{"formula": "La3 Lu1 Se6", "sg": "Pnnm, orthorhombic", "xc": "r2SCAN meta-GGA", "volume of the unit cell [Å³]": 1097, "number of atoms in the cell": 40}
{"formula": "Dy4HgS2", "sg": "Cmcm", "xc": "r2SCAN meta-GGA", "cell volume V (Z = 4) [Å³]": 684.0}
{"formula": "Cd1 Cl4 Tl2", "sg": "P21/m, monoclinic", "xc": "r2SCAN+rVV10", "unit cell volume (14 atoms) [Å³]": 419.3}
{"formula": "B2 Mn3", "sg": "P4/mbm, tetragonal", "xc": "r2SCAN meta-GGA", "unit cell volume [Å³]": 88.50, "number of formula units Z": 2, "volume per atom [Å³]": 8.850}
{"formula": "Ag1 Cu3", "sg": "I4/mmm, tetragonal", "xc": "HSE06 hybrid DFT", "unit cell volume (8 atoms) [Å³]": 108.0}
{"formula": "Cs1 Rb1 Se4 Te1", "sg": "Cm, monoclinic", "xc": "DFT (PBEsol)", "volume of the conventional unit cell [Å³]": 461.1, "number of formula units Z": 2}
{"formula": "Al3 Cu1", "sg": "C2/c, monoclinic", "xc": "HISS", "cell volume (16 atoms) [Å³]": 240.4, "volume per atom [Å³]": 15.02}
{"formula": "CsGeFBr2", "sg": "P21/m", "xc": "DFT (PBEsol)", "volume of the unit cell (10 atoms) [Å³]": 288.9}
{"formula": "Ti6Ga2Se", "sg": "Fm-3m", "xc": "TM", "conventional cell volume [Å³]": 627.5, "number of formula units Z": 4}
{"formula": "Cu3 Na6 O12 Ti2 Zr1", "sg": "C2/m, monoclinic", "xc": "r2SCAN meta-GGA", "unit cell volume (Z = 2) [Å³]": 526.1, "volume per atom [Å³]": 10.96}
{"formula": "Cu1 Pd6", "sg": "R-3, rhombohedral", "xc": "vdW-DF3-opt1", "cell volume V (hexagonal axes, Z = 3) [Å³]": 302.0}
{"formula": "InGaMgO4", "sg": "R3m", "xc": "PET-OMat-S (machine-learned potential)", "unit cell volume (hexagonal axes) [Å³]": 254.0, "number of formula units Z": 3}